Simulation summary

CdZnSbAs (space group Pca21, #29) | Boltzmann equation in r2SCAN | off-diagonal share of the lattice thermal conductivity at room temperature from r2SCAN Boltzmann transport: 12.67 % | max-to-min anisotropy ratio of the phonon thermal conductivity at room temperature from r²SCAN BTE calculations: 1.12 | lowest directional κ_L at room temperature (r2SCAN, phonon BTE): 1.12 W/(m K) | average phonon broadening relative to mode frequency at room temperature from the BTE with the r2SCAN functional: 5.00 % | direction-averaged lattice contribution to the thermal conductivity at room temperature from Boltzmann transport theory at the r2SCAN level: 1.20 W/(m K)
Ba2Co(BO3)2 (space group C2/m, #12) | r2SCAN+U shifted to the HSE06 gap | refractive index approximately perpendicular to (001) at a wavelength of 589 nm: 1.78 | refractive index at 589 nm in a direction 3° from the a axis: 1.87 | real part of the refractive index for E ∥ b at 589 nm: 1.88
LaRu2BGe2 (space group P4/mmm) | PBEsol | theoretical density: 8.593 g/cc | average nearest-neighbor distance: 2.344 Å | a-axis length: 4.155 Å | c lattice constant: 5.564 Å | mean La-site bond distance (CN = 2): 2.782 Å
K2TcI6 (space group P21/c, #14), for T = 300 K | r2SCAN+rVV10 | κ_L ∥ a (within one 100 nm grain): 0.24 W/(m K) | lattice thermal conductivity κ_L of an individual 100 nm crystallite along the b axis: 0.27 W/(m K) | intragrain lattice thermal conductivity along c for a grain size of 100 nm: 0.29 W/(m K)
gillespite-type SrCrSi4O10, neutral vacancy on the Cr sublattice (VCr), Cr-rich limit | r2SCAN+U | formation energy E_f: 5.69 eV
Sn7Ge3PbSi (space group P3m1, #156), under 3 GPa pressure | PET-OMat-S (machine-learned potential) | lowest optical phonon frequency at Γ (imaginary shown as negative): 20.63 1/cm
RbNbMoO6 (space group P3) | r2SCAN | energy separation ΔE to the next valence band: 0.08 eV
SmPd2Al3 (space group P6/mmm, #191) | r2SCAN | square root of the per-axis mean-square displacement (MSD) of Sm at 0 K: 0.035 Å | square root of the per-axis mean-square displacement (MSD) of Pd at 0 K: 0.038 Å | square root of the per-axis mean-square displacement (MSD) of Al at 0 K: 0.053 Å
ScMg2ZrAg2Au2 (space group P-4m2, #115) | r2SCAN | B_0: 102 GPa
Li2Tm3Ge3 (space group Cmcm) | r2SCAN | mean atomic volume: 20.0 A^3/atom
Pt7Sn (space group Fm-3m, #225) | r2SCAN | ε″ (interband, 0.5 eV): 150 | ε″ (interband, 0.75 eV): 100 | ε″ (interband, 1 eV): 88 | ε″ (interband, 1.25 eV): 37 | ε″ (interband, 1.5 eV): 27 | ε″ (interband, 2 eV): 24
Ca3Be6(B3O10)(BO3)2F (space group P63/m, #176) | r2SCAN | average Bader charge of Ca: 1.64 e | average Bader charge of Be: 1.76 e | average Bader charge of B: 2.43 e | average Bader charge of O: -1.67 e | average Bader charge of F: -0.84 e
GeS monolayer/TiC(100) | r2SCAN+rVV10 (remark: the sheet didn't stay whole) | unrelaxed work of separation W_sep: 1.316 J/m2 | vertical separation d_z at the interface: 2.439 Å | WF of the contact: 4.684 eV | change in vacuum level upon adsorption of the 2D material: 0.556 eV
RhPt3Sn4 (space group P2/m, #10), 119Sn Mössbauer spectrum | r2SCAN | average isomer shift relative to CaSnO3 or SnO2: 1.76 mm/s
BaRhO2 (space group Cmcm, #63) | r2SCAN | mean Bader basin volume V_Bader of Ba: 24.0 Å³ | mean Bader basin volume V_Bader of Rh: 17.3 Å³ | mean Bader basin volume V_Bader of O: 13.2 Å³
Sc5ZnIn3 (space group P63/mcm, #193) | r2SCAN | unscreened Drude plasma frequency ħω_p: 1.76 eV | lowest principal unscreened plasma frequency: 1.53 eV | lowest plasmon frequency: 13.15 eV | plasmonic quality factor −ε_1/ε_2 at 633 nm: 0.40 | solar absorptivity of the opaque material: 43 % | T_vis of a 10 nm film: 41 %
AlSiS (space group R-3m, #166) | r2SCAN+rVV10 | square root of the per-axis mean-square displacement (MSD) of Al at 0 K: 0.054 Å | square root of the per-axis mean-square displacement (MSD) of Si at 0 K: 0.051 Å | square root of the per-axis mean-square displacement (MSD) of S at 0 K: 0.052 Å
2H-MoS2 (space group P63/mmc), interstitial H next to interstitial H | r2SCAN | binding energy E_b ((H(i)–H(i))× formed from H(i)× + H(i)×, isolated defects minus complex): 2.17 eV
Ta3Co4Al (space group P4/mmm, #123) | PBEsol | mean atomic volume: 13.1 A^3/atom
Cs4FeO3 (space group P-1, #2), for T = 300 K | r2SCAN+U+rVV10 | 50% thermal conductivity accumulation frequency at 100 nm grain size: 28 1/cm | 90% thermal conductivity accumulation frequency at 100 nm grain size: 99 1/cm
SnSi5 (space group Imm2, #44), -1.5% strain applied along the [001] axis | LDA | computed E_g^dir: 0.476 eV
Cu3PSe4 (space group Pmn21, #31), Cu-site Pt (PtCu) (site 2 of 2), sublattice concentration 1/12 | LDA (remark: doubtful: it includes the strain energy of another functional's geometry) | substitutional energy: 1.14 eV
CrFe11Si4 (space group R-3m, #166) | r2SCAN | total magnetic moment per atom: 0.00 μB/atom
Cs2CoS2F (space group P-3m1), +2.25% uniaxial strain along [0001], other dimensions held | LDA | energy relative to the unstrained structure: 3.781 meV/atom | axial stress under uniaxial loading (tensile positive): 2.569 GPa
Hf2Ti4Al3C3 (space group C2/c) | r2SCAN | N(E_F) with SOC: 0.35 per eV per atom | cohesive energy including spin-orbit coupling: 6.16 eV atom⁻¹
Ba2DySbO6 (space group Fm-3m) | r2SCAN | NN Sb–O separation: 1.99 Å | NN Dy–O separation: 2.23 Å | NN Ba–O separation: 2.98 Å
CaBr2·2H2O (space group C2/m, #12) | HSE06 | computed band-gap energy: 5.93 eV
Al2BN3 (space group P21, #4), spin-unpolarized | r2SCAN | E_f: -1.48 eV atom⁻¹
Ba3SrMg2S6 (space group Cm, #8) | r2SCAN | lowest optical phonon frequency at Γ (imaginary shown as negative): 58.64 1/cm | mean clamped-ion dielectric constant: 4.584 | directionally averaged long-wavelength refractive index: 2.141
CuAu-I ordered InGaAs2 (space group P-4m2, #115), Zn-Be pair (ZnGa–BeGa), ordered alloy | r2SCAN (remark: at or just beyond a band edge in HSE06) | (0/2-) charge transition level above the VBM: -0.32 eV
Cs2BaCu2Cl6 (space group C2/m) | r2SCAN+rVV10 | mean atomic volume: 31.7 A^3/atom
La2AgGa3Al4 (space group P-4m2, #115) | r2SCAN | stiffness coefficient c11: 127 GPa | stiffness coefficient c12: 44.4 GPa | stiffness coefficient c13: 56.7 GPa | stiffness coefficient c33: 141 GPa | stiffness coefficient c44: 48.5 GPa | stiffness coefficient c66: 50.8 GPa